Simulation summary

At the PBE level, Cs2CuMnCl6 (I4/mmm) shows a unit cell volume of 586.0 Å³ and a number of formula units Z of 2. According to PBEsol, Ti3MoCN (Imm2) has a unit cell volume (12 atoms) of 150.3 Å³. According to HSE06, cubic Li₃O₁₂Se₂Y₃ (Ia3̄d, #230) has a unit-cell volume of 1715 Å³ and a number of atoms in the cell of 160. According to r²SCAN-L, tetragonal Al₂SrTe₄ (I422, #97) has a unit cell volume (14 atoms) of 469.6 Å³. At the PBE level, tetragonal Ba₂O₆PbZr (P4/mmm, #123) shows a unit cell volume of 156.1 Å³, a number of atoms in the cell of 10 and a volume per atom of 15.61 Å³. At the r²SCAN level, MgZr3Mn2 (P4/mmm) shows a unit cell volume of 122.3 Å³ and a number of atoms in the cell of 6. According to r²SCAN, Tc3N (P-6m2) has a unit cell volume of 47.64 Å³ and a number of atoms in the cell of 4. At the PBE level, hexagonal Li₅Ni₉P₇ (P6̄, #174) shows a cell volume V (Z = 1) of 255.4 Å³. At the BLYP level, monoclinic La₂O₆S (C2/c, #15) shows a conventional cell volume (36 atoms) of 524.5 Å³. According to rev-vdW-DF2, 3R-S₂W has a cell volume (hexagonal axes, Z = 3) of 162.6 Å³ and a volume per atom of 18.07 Å³. At the TM level, TaAlCo4 (F-43m) shows a unit-cell volume of 283.5 Å³ and a number of formula units Z of 4. At the r²SCAN level, trigonal Al₆CoRh (P31m, #157) shows a volume of the conventional unit cell of 347.3 Å³ and a number of atoms in the cell of 24. According to LDA, tetragonal Al₃In (I4/mmm, #139) has a volume of the conventional unit cell of 144.8 Å³ and a number of atoms in the cell of 8. According to PET-OMat-S (machine-learned potential), Cd3ZnSe4 (P-43m) has a unit-cell volume of 225.8 Å³ and a number of atoms in the cell of 8. At the r²SCAN+rVV10 level, triclinic HKO₄S (P1, #1) shows a conventional cell volume (Z = 1) of 91.28 Å³. According to PET-MAD-S 1.6 (machine-learned potential), trigonal C₂P₂VZr₃ (P3̄m1, #164) has a volume of the unit cell (Z = 2) of 231.9 Å³. At the rigid-ion Morse (force field) level, tetragonal Ca₄O₁₀Zr₃ (I4/mmm, #139) shows a cell volume (Z = 2) of 484.4 Å³. At the PET-OMat-S+D3(BJ) (machine-learned potential) level, monoclinic Ag₂CO₃ (P2₁/m, #11) shows a volume of the unit cell (12 atoms) of 150.5 Å³. At the r²SCAN level, tetragonal Al₂FeNi₅ (P4/mmm, #123) shows a volume of the conventional unit cell (8 atoms) of 89.84 Å³ and a volume per atom of 11.23 Å³. At the PBEsol level, monoclinic AgAl₅Cu₂ (Cm, #8) shows a cell volume V (Z = 2) of 235.8 Å³. At the MACE-MPA-0 (machine-learned potential) level, InAgO (Cmme) shows a unit-cell volume of 243.7 Å³, a number of atoms in the cell of 12 and a volume per atom of 20.31 Å³. According to PET-OMat-S (machine-learned potential), B7N6Sb (R3m) has a cell volume V (hexagonal axes) of 316.9 Å³ and a number of formula units Z of 3. At the WC level, rhombohedral CPb₂Si (R3m, #160) shows a unit-cell volume (hexagonal axes) of 518.4 Å³ and a number of formula units Z of 6. At the r²SCAN level, Cd2SeS (Pna21) shows a conventional cell volume of 433.1 Å³ and a number of formula units Z of 4.